{"formula": "ordered Sn0.375Ge0.625", "sg": "P-43m", "xc": "PBEsol", "E_form [eV/atom]": 0.04}
{"formula": "Cs3HTe", "sg": "Pm-3m", "xc": "r2SCAN", "dn_avg/dP [10⁻³ per GPa]": 37.49, "maximum stress-optic coefficient [per TPa]": 10.42, "largest longitudinal-mode acousto-optic figure of merit [10⁻¹⁵ s³/kg]": 21.85, "highest value of the Brillouin figure n⁷p²/(ρv) [10⁻⁹ m² s/kg]": 241.2}
{"formula": "antifluorite lithium sulfide", "sg": "Fm-3m", "xc": "LDA", "hole effective mass m_h* harmonically averaged over directions [m0]": 0.679}
{"formula": "K2LiBO3", "sg": "C2", "xc": "r2SCAN", "computed minimum direct energy gap [eV]": 4.23}
{"formula": "NaCa3Cd4", "sg": "P4/mmm", "xc": "r2SCAN", "E_form [eV/atom]": -0.28}
{"formula": "ZnTiS2Cl2", "sg": "P-3m1", "xc": "HSEsol", "magnetization M [μ_B/atom]": 0.00}
{"formula": "LiF", "sg": "Fm-3m", "case": "+0.5% uniaxial strain along [001]", "xc": "HSE06@PBE", "computed direct band gap [eV]": 11.39, "measured": "unstrained LiF (Fm-3m): band gap 13.7 eV (single crystal, optical absorption)"}
{"formula": "KNaCoN", "sg": "Pmmm", "case": "double counting: following, kelvin: 600", "xc": "PBEsol+DMFT at 600 K, paramagnetic", "computed paramagnetic-phase band gap from dynamical mean-field theory [eV]": 0.0, "largest screened local moment along one axis from paramagnetic DMFT [Bohr magnetons]": 1.7, "highest DMFT-calculated instantaneous local moment along the quantization axis [Bohr magnetons]": 1.99}
{"formula": "HfSiC2", "sg": "P3m1", "xc": "PBEsol", "atomic volume [Å³/atom]": 13.0}
{"formula": "ZrSc2B6", "sg": "R-3m", "xc": "PET-OMAD-S (machine-learned potential)", "G_VRH [GPa]": 191.2, "modulus of elasticity (Hill average) [GPa]": 431.8, "maximum zone-centre vibrational frequency of the computational cell [cm-1]": 775.4, "formation energy referenced to the P6/mmm phases of ZrB2 and ScB2 [meV per atom]": -14.57, "ν_H": 0.129, "longitudinal wave speed c_L in a polycrystal [km s⁻¹]": 9.897}
{"formula": "BiTe2", "sg": "C2/m", "xc": "r2SCAN+rVV10", "energy of exfoliation [meV/Å^2]": 21.6, "exfoliation energy excluding the vdW contribution [meV/Å^2]": 6.1}
{"formula": "TlAg3Te2", "sg": "P-6", "xc": "PBE", "magnetization M [μ_B/atom]": 0.00}
{"formula": "Ga4P3SCl", "sg": "Pnma", "xc": "r2SCAN+D4", "remark": "or more", "hole effective mass in the heaviest direction [m0]": 50}
{"formula": "cesium strontium bromide", "sg": "Pnma", "case": "compare: mixture", "xc": "LDA", "DFT-LDA atomic volume [Å³/atom]": 36.96, "formation energy in the local density approximation [eV/atom]": -2.033}
{"formula": "KPb4S5", "sg": "I4/m", "xc": "PBEsol", "atomic volume [Å³/atom]": 25.5}
{"formula": "HgZnSeTe", "sg": "R3m", "xc": "PET-OMAD-S (machine-learned potential)", "G_VRH [GPa]": 15.99, "modulus of elasticity (Hill average) [GPa]": 43.11, "C11 [GPa]": 68.06, "C12 [GPa]": 32.94, "C13 [GPa]": 34.43, "C33 [GPa]": 89.64}
{"formula": "In2SiCl6", "sg": "Fm-3m", "xc": "r2SCAN+rVV10", "E_form [eV/atom]": -1.21}
{"formula": "ZrIBr", "sg": "R-3m", "xc": "PBE", "density [g/cc]": 5.12, "decomposition energy (negative if stable) [meV per atom]": 35, "energy of cohesion [eV/atom]": 4.04}
{"formula": "ZrTiGa", "sg": "I4/mmm", "xc": "r2SCAN", "E_form [eV/atom]": -0.53}
{"formula": "RbCaH3", "sg": "Pm-3m", "xc": "HSE06", "computed minimum direct energy gap [eV]": 4.46}
{"formula": "B2 PdCu", "case": "uniaxial strain ∥ [110]: +2%", "xc": "MEAM (force field)", "elastic strain energy [meV per atom]": 1.169, "uniaxial stress (+ tensile, − compressive) [GPa]": 1.610}
{"formula": "ordered Mg0.75Zn0.25S", "sg": "P-43m", "case": "start: r²SCAN", "xc": "GW (G0W0@r2SCAN)", "computed band gap E_g [eV]": 4.95}
{"formula": "NiCuAl2", "sg": "P4/mmm", "xc": "revPBE", "remark": "without LO-TO splitting", "highest optical phonon frequency at Γ [cm-1]": 346}
{"formula": "zinc telluride", "sg": "F-43m", "case": "(001) in-plane biaxial strain of -3.6%", "xc": "PBEsol", "electron effective mass [m0]": 0.09, "measured": "unstrained ZnTe (cubic (Td), F-43m): electron mass 0.12 m_e (single crystal)"}
{"formula": "normal spinel magnesium aluminate", "xc": "rigid-ion Morse (force field)", "bulk modulus K [GPa]": 210, "measured": "bulk modulus 195 GPa (spinel, 298 K)"}
{"formula": "TiCu2Al", "sg": "Fm-3m", "xc": "LDA", "density of states within about 0.2 eV of the Fermi energy [states/eV per atom]": 0.405, "Fermi-surface average of v_F [10⁵ m/s]": 5.155}
{"formula": "RuBe3", "sg": "Pm-3m", "xc": "PBE", "magnetization M [μ_B/atom]": 0.00}
{"formula": "ScHfI6", "sg": "R-3", "xc": "r2SCAN+rVV10, from the Fermi surface", "mean free-carrier plasma frequency ω_pl [eV]": 1.71}
{"formula": "calcium diazenide", "sg": "Pa-3", "xc": "r2SCAN", "atomic volume [Å³/atom]": 14.4}
{"formula": "cubic Laves phase CaPd2", "xc": "vdW-DF-C09", "atomic volume [Å³/atom]": 18.2}
{"formula": "RuIr", "sg": "P4/mmm", "xc": "PET-OMAD-S (machine-learned potential)", "v_t (polycrystal) [km s⁻¹]": 3.787, "elastic Debye temperature θ_D [K]": 520.5}
{"formula": "Mg2Ni3P", "sg": "R-3m", "xc": "r2SCAN", "density [g/cc]": 5.61, "decomposition energy (negative if stable) [meV per atom]": -42, "energy of cohesion [eV/atom]": 3.94, "N(E_F) [per eV per atom]": 0.53}